Simulation summary

CuAu-ordered InGaSb2 by PET-MAD-S 1.6 (machine-learned potential) -> conventional cell volume 127.7 Å³, number of formula units Z 1
Ag1 Al4 Ni2 (space group R3m) by HSE06 -> cell volume V (hexagonal axes, 21 atoms) 300.6 Å³, volume per atom 14.31 Å³
Si2 Ta1 (space group C2/m) by PBEsol -> volume of the unit cell 191.6 Å³, number of formula units Z 4
Ba1 I2 O6 (space group Pa-3) by r2SCAN -> conventional cell volume 838.8 Å³, number of formula units Z 4
Pt2AuAg (space group C2/m) by PBEsol -> unit cell volume (8 atoms) 126.0 Å³
Sr2Pb4Te5S (space group C2/m) by PBEsol -> unit cell volume 791.3 Å³, number of atoms in the cell 24, volume per atom 32.97 Å³
Mg5 S4 Te1 (space group I-4) by MACE-MPA-0 (machine-learned potential) -> unit cell volume 503.4 Å³, number of atoms in the cell 20
As1 O4 Sc1 (space group P2_1/c) by PBEsol -> unit cell volume 125.5 Å³, number of formula units Z 2
Cs11O3Te2 (space group R-3c) by r2SCAN+rVV10 -> unit-cell volume (hexagonal axes) 4412 Å³, number of atoms in the cell 96, volume per atom 45.96 Å³
β-Ga2Se3 (space group Cc) by SCAN -> unit cell volume 501.4 Å³, number of atoms in the cell 20
K3 Na1 O2 Rb2 Te1 (space group Pmm2) by SevenNet-0 (machine-learned potential) -> volume of the unit cell 304.5 Å³, number of formula units Z 1, volume per atom 33.84 Å³
As4 La8 S3 Sb1 (space group R-3m) by PBEsol -> unit cell volume (hexagonal axes, 48 atoms) 1330 Å³
Ba2Ag2US5 (space group C2/m) by r2SCAN+rVV10 -> unit cell volume 502.8 Å³, number of atoms in the cell 20
Y2ReOs2Al (space group C2/m) by r2SCAN -> unit cell volume (12 atoms) 218.9 Å³
Ag1 Co3 Ru2 (space group P4/mmm) by LDA -> volume of the unit cell (Z = 1) 71.50 Å³, volume per atom 11.92 Å³
B2 Ca1 H4 O6 (space group C2/c) by r2SCAN+rVV10 -> cell volume (52 atoms) 416.5 Å³, volume per atom 8.010 Å³